DFT results

BaCaSn (Pnma) by r²SCAN shifted to the HSE06 gap -> theoretical onset above band gap 0.07 eV, onset of direct absorption at 10 per μm 1.39 eV, direct absorption at 589 nm 44 per μm, efficiency of an ideal solar cell 0.5 μm thick by direct absorption 19.6 %
RuOF3 (P2_12_12_1) by r²SCAN shifted to the HSE06 gap -> theoretical onset above band gap 0.09 eV, onset of direct absorption at 10 per μm 2.63 eV, direct absorption at 589 nm 0.00 per μm, efficiency of an ideal solar cell 0.5 μm thick by direct absorption 13.2 %
In7S10 (R32) by r²SCAN+rVV10 shifted to the HSE06 gap -> theoretical onset above band gap 0.19 eV, onset of direct absorption at 10 per μm 3.59 eV, direct absorption at 589 nm 0.00 per μm, efficiency of an ideal solar cell 0.5 μm thick by direct absorption 6.4 %
CsLi2AcBi2 (P-3m1) by r²SCAN shifted to the HSE06 gap+SOC -> theoretical onset above band gap 0.34 eV, onset of direct absorption at 10 per μm 1.39 eV, direct absorption at 589 nm 29 per μm, efficiency of an ideal solar cell 0.5 μm thick by direct absorption 14.3 %